* CsCl-type cesium bromide (Pm-3m, No. 221): AM05 unit-cell volume (2 atoms) 81.46 Å³, volume per atom 40.73 Å³
* ScAu2Al (Fm-3m): LDA cell volume (16 atoms) 268.2 Å³, volume per atom 16.76 Å³
* karrooite (magnesium dititanate): HSE06 conventional cell volume 360.6 Å³, number of atoms in the cell 32, volume per atom 11.27 Å³
* orthorhombic CaY5In6 (Immm, No. 71): r2SCAN cell volume 640.3 Å³, number of formula units Z 2
* monoclinic CdIn4Sb4S (Cm, No. 8): r2SCAN+rVV10 conventional cell volume (20 atoms) 652.4 Å³, volume per atom 32.62 Å³
* rhombohedral aluminum hydride (R-3c, No. 167): vdW-DF3-opt2 cell volume V (hexagonal axes, 24 atoms) 198.7 Å³, volume per atom 8.280 Å³
* Mg2Hg4Se5S (P1): HSE06 unit cell volume (12 atoms) 333.5 Å³, volume per atom 27.79 Å³
* LaCuSi (P63/mmc): r2SCAN conventional cell volume (Z = 2) 128.8 Å³
* tetragonal nitinol (P4/nmm, No. 129): MACE-MPA-0 (machine-learned potential) unit cell volume (4 atoms) 54.52 Å³
* tetragonal Co3Ni2Si10 (I4/mmm, No. 139): WC volume of the conventional unit cell 383.3 Å³, number of atoms in the cell 30
* monoclinic K2Li2NpO4 (C2/m, No. 12): r2SCAN+U volume of the conventional unit cell (18 atoms) 258.8 Å³, volume per atom 14.38 Å³
* CaZn2In (Pmma): r2SCAN cell volume V (Z = 2) 166.8 Å³, volume per atom 20.85 Å³
* LaIrSi-type BaPtAs: r2SCAN cell volume V 309.1 Å³, number of formula units Z 4
* orthorhombic Mn2SnS4 (Cmmm, No. 65): r2SCAN unit-cell volume (14 atoms) 281.5 Å³
* tetragonal AgMg2GaTe4 (I-42m, No. 121): r2SCAN+rVV10 cell volume V (Z = 2) 508.3 Å³
* tetragonal Ba2InO3Cl (P4/nmm, No. 129): r2SCAN volume of the conventional unit cell (Z = 2) 270.6 Å³
* orthorhombic LuSc2SbO7 (Cmcm, No. 63): r2SCAN conventional cell volume 517.0 Å³, number of formula units Z 4
* trigonal CSi3 (P-3m1, No. 164): PBEsol volume of the unit cell (8 atoms) 115.9 Å³
* orthorhombic sodium metasilicate (Cmc21, No. 36): r2SCAN+rVV10 cell volume (24 atoms) 302.2 Å³
* rhombohedral ordered AlP0.5As0.5 (R3m, No. 160): PBEsol unit-cell volume (hexagonal axes, 12 atoms) 260.5 Å³
* trigonal TlZr2BBr2 (P-3m1, No. 164): r2SCAN unit cell volume (Z = 1) 139.7 Å³, volume per atom 23.29 Å³
* tetragonal Pb3SnTi2O9 (P4/mmm, No. 123): PBEsol volume of the unit cell (15 atoms) 188.2 Å³
* monoclinic Th4SiPTe2 (P2/m, No. 10): r2SCAN+rVV10 unit-cell volume 231.0 Å³, number of atoms in the cell 8
* tetragonal Pd4Pt2AlIn (I4/mmm, No. 139): PBEsol volume of the unit cell 241.0 Å³, number of formula units Z 2
* tetragonal Cs2PdI6 (I4/mmm, No. 139): PBE cell volume 796.3 Å³, number of atoms in the cell 18
* TaNb3P4 (C2/m): PET-OMat-S (machine-learned potential) cell volume V (16 atoms) 264.5 Å³, volume per atom 16.53 Å³
* monoclinic InGa2S4 (Pm, No. 6): rev-vdW-DF2 unit-cell volume 287.8 Å³, number of formula units Z 2
* tetragonal LaFeMnSi2 (I-4m2, No. 119): MACE-MPA-0 (machine-learned potential) unit cell volume (Z = 2) 167.7 Å³
* trigonal silver antimony selenide (P3m1, No. 156): PBEsol volume of the unit cell (4 atoms) 115.4 Å³
* tetragonal ordered Cd0.5Zn0.5O (P4/mmm, No. 123): PBE cell volume 48.60 Å³, number of atoms in the cell 4
* trigonal Al3N2P (P3m1, No. 156): PET-OMat-S (machine-learned potential) volume of the conventional unit cell (12 atoms) 161.2 Å³
* tetragonal InGaSb2 (P-4m2, No. 115): HSE06 cell volume V 255.5 Å³, number of formula units Z 2